Calculated properties

At the r2SCAN with spin–orbit coupling level, mobile electrons in strontium zinc hafnium sulfide (Sr2ZnHfS5) in Cmc21 shows a thermoelectric power (TEP) at 300 K with doping of 1e+18 per cubic centimetre of -487 uV/K, a thermoelectric power (TEP) at 300 K with doping of 1e+19 per cubic centimetre of -293 uV/K, a thermoelectric power (TEP) at 300 K with doping of 1e+20 per cubic centimetre of -121 uV/K and a thermoelectric power (TEP) at 300 K with doping of 1e+21 per cubic centimetre of -20 uV/K.